Zn$_2$Eu$_3$Sb$_3$O$_{14}$ (R$\bar{3}$m) by r²SCAN => effective valence band density of states (300 K) 1.7e+20 per cm³, energy separation to the next valence band of the same spin 0.00 eV, ΔE to VB top of opposite spin 0.30 eV
CuSb$_2$Xe$_4$F$_{20}$ (I$\bar{4}$) by r²SCAN+rVV10 => effective valence band density of states (300 K) 8.4e+20 per cm³, energy separation to the next valence band of the same spin 0.89 eV, ΔE to VB top of opposite spin 0.78 eV
CsCdRuBr6 (C2) by r²SCAN+rVV10 => effective valence band density of states (300 K) 6.4e+20 per cm³, energy separation to the next valence band of the same spin 0.00 eV, ΔE to VB top of opposite spin 0.33 eV
NiC$_2$N$_4$H$_2$ (Pnnm) by r²SCAN => effective valence band density of states (300 K) 7.3e+19 per cm³, energy separation to the next valence band of the same spin 0.00 eV, ΔE to VB top of opposite spin 0.47 eV
Pu$_3$ScCs$_4$S$_8$ (R$\bar{3}$m) by r²SCAN+rVV10 => effective valence band density of states (300 K) 1.1e+21 per cm³, energy separation to the next valence band of the same spin 0.00 eV, ΔE to VB top of opposite spin 1.80 eV
NpLa$_3$Rb$_3$O$_8$ (R$\bar{3}$m) by r²SCAN => effective valence band density of states (300 K) 1.5e+21 per cm³, energy separation to the next valence band of the same spin 0.00 eV, ΔE to VB top of opposite spin 2.46 eV
Ag$_3$As$_2$O$_8$ (P2$_1$/c) by r²SCAN => effective valence band density of states (300 K) 1.7e+20 per cm³, energy separation to the next valence band of the same spin 0.00 eV, ΔE to VB top of opposite spin 0.06 eV
NpFeCd$_2$O$_6$ (P$\bar{1}$) by r²SCAN+U => effective valence band density of states (300 K) 1.2e+20 per cm³, energy separation to the next valence band of the same spin 1.92 eV, ΔE to VB top of opposite spin 1.04 eV
2H-CoBaO$_3$ (P6$_3$/mmc) by r²SCAN+U => effective valence band density of states (300 K) 6.5e+19 per cm³, energy separation to the next valence band of the same spin 0.33 eV, ΔE to VB top of opposite spin 0.29 eV
K3AcU2Te6 (C2/m) by r²SCAN+rVV10 => effective valence band density of states (300 K) 8.5e+20 per cm³, energy separation to the next valence band of the same spin 0.00 eV, ΔE to VB top of opposite spin 1.51 eV
PbKCs$_2$F$_8$ (P2/m) by r²SCAN => effective valence band density of states (300 K) 4.1e+20 per cm³, energy separation to the next valence band of the same spin 0.05 eV, ΔE to VB top of opposite spin 0.13 eV
rhombohedral CrCl$_3$ by r²SCAN+U+rVV10 => effective valence band density of states (300 K) 3e+20 per cm³, energy separation to the next valence band of the same spin 0.05 eV, ΔE to VB top of opposite spin 0.56 eV
C$_{14}$H$_{18}$Cu$_2$N$_2$O$_{14}$ (P$\bar{1}$) by r²SCAN+rVV10 => effective valence band density of states (300 K) 1.6e+21 per cm³, energy separation to the next valence band of the same spin 0.43 eV
U2NpN6 (C2/m) by r²SCAN => effective valence band density of states (300 K) 7e+19 per cm³, energy separation to the next valence band of the same spin 0.72 eV, ΔE to VB top of opposite spin 0.57 eV
PuCsSe$_2$ (R$\bar{3}$m) by r²SCAN+rVV10 => effective valence band density of states (300 K) 8.8e+18 per cm³, energy separation to the next valence band of the same spin 0.52 eV, ΔE to VB top of opposite spin 1.63 eV
VNaCl$_4$ (C2/c) by r²SCAN+U+rVV10 => effective valence band density of states (300 K) 6.8e+19 per cm³, energy separation to the next valence band of the same spin 0.16 eV, ΔE to VB top of opposite spin 0.81 eV
NiCeF$_6$ (Fm$\bar{3}$m) by r²SCAN+U => effective valence band density of states (300 K) 1.9e+21 per cm³, energy separation to the next valence band of the same spin 0.00 eV, ΔE to VB top of opposite spin 0.17 eV
YbKO$_2$ (P6$_3$/mmc) by r²SCAN => effective valence band density of states (300 K) 2.6e+20 per cm³, energy separation to the next valence band of the same spin 0.00 eV, ΔE to VB top of opposite spin 0.49 eV
VLiF$_4$ (P2$_1$/c) by r²SCAN+U => effective valence band density of states (300 K) 6e+20 per cm³, energy separation to the next valence band of the same spin 0.00 eV
MnPO$_4$ (Pnma) by r²SCAN+U => effective valence band density of states (300 K) 1.9e+20 per cm³, energy separation to the next valence band of the same spin 0.00 eV, ΔE to VB top of opposite spin 0.86 eV
MoSnNaF$_6$ (P$\bar{3}$1c) by r²SCAN+U => effective valence band density of states (300 K) 5.6e+19 per cm³, energy separation to the next valence band of the same spin 0.31 eV, ΔE to VB top of opposite spin 0.82 eV
PuCe$_3$O$_8$ (Cmmm) by r²SCAN => effective valence band density of states (300 K) 4.4e+20 per cm³, energy separation to the next valence band of the same spin 0.18 eV, ΔE to VB top of opposite spin 1.21 eV
Sn$_2$Fe$_{10}$NiBa$_2$O$_{22}$ (P$\bar{3}$m1) by r²SCAN+U => effective valence band density of states (300 K) 1.7e+20 per cm³, energy separation to the next valence band of the same spin 0.00 eV, ΔE to VB top of opposite spin 0.00 eV
C$_{28}$H$_{18}$Br$_4$CuF$_2$N$_2$O$_2$ (C2) by r²SCAN+rVV10 => effective valence band density of states (300 K) 8.2e+20 per cm³, energy separation to the next valence band of the same spin 0.05 eV, ΔE to VB top of opposite spin 0.02 eV